Formula, Space group, Method, Result
PtCuAl₃, P3m1, PBE, unit cell volume (Z = 1) 78.80 Å³; volume per atom 15.76 Å³
wurtzite beryllium selenide, P6₃mc, PBE+D2, unit-cell volume 68.26 Å³; number of atoms in the cell 4; volume per atom 17.07 Å³